Simulation summary

Within r2SCAN+rVV10, Bi₅O₇Br [Cmce] is found to have an energy above the convex hull of 1 meV per atom, a cohesive energy E_c of 3.98 eV atom⁻¹, a density ρ of 8.45 g/cm³ and a formation energy per atom including spin-orbit coupling of -1.186 eV atom⁻¹.
Within r²SCAN, Nb₇Mn₆ [R3̄m] is found to have a K_0 of 134 GPa.
Within r²SCAN, Ba2Mg3Ag2 [C2/m] is found to have a K_0 of 29 GPa.
ZrCuZn [P6̄2m] was studied in r²SCAN, where its interband ε_2 at 0.5 eV equals 45, its interband ε_2 at 0.75 eV equals 29, its interband ε_2 at 1 eV equals 24, its interband ε_2 at 1.25 eV equals 28, its interband ε_2 at 1.5 eV equals 34 and its interband ε_2 at 2 eV equals 28.
Electron self-trapping in HgCd₂Se₃ [Cc] was studied in r2SCAN+rVV10 (remark: no self-trapped carrier was found), where its trapping energy E_trap equals 0.00 eV.
Within r²SCAN, BaPtRuO6 [P312] (remark: without LO-TO splitting) is found to have a maximum zone-center phonon frequency (no LO-TO splitting) of 666 1/cm.
CdGe2I6 [C2/m] was studied in vdW-DF-C09, where its calculated E_g (direct) equals 2.233 eV.
GaPSe3S [P1] (at 600 K) was studied in r2SCAN+rVV10, where its cubic-to-harmonic force ratio in percent at classical thermal displacements equals 23, its percent of heat-carrying phonon scattering due to four-phonon processes equals 17 and its coherences' conductivity κ_C as a percentage of total lattice thermal conductivity equals 3.
Within HSE06, C₈H₁₀O₃ [P1̄] is found to have a calculated minimum direct energy gap of 4.49 eV and a calculated E_g (with SOC) of 4.41 eV.
Within r2SCAN shifted to the HSE06 gap, Na4P4O8N4H4·2H2O [C2/c] is found to have a refractive index n for 589 nm light polarised at 27° to the c axis of 1.56, a refractive index at 589 nm in a direction 17° from the a axis of 1.57 and an index of refraction along b at a wavelength of 589 nm of 1.58.
Within HSE06, CrVO4-type titanium(III) phosphate [Cmcm] is found to have a max. abs. magnetic moment per Ti atom (within atomic spheres) of 0.70 μB.
rock-salt ZrN [Fm-3m] (+1.5% shear strain between [001] and [110]) was studied in PET-OMat-S (machine-learned potential), where its strain energy equals 0.846 meV per atom and its σ_shear equals 1.491 GPa.